Within r2SCAN, SrAg6Al4Ge2O12 [C2/m] is found to have an a* (CIE 1976 L*a*b*) of 43.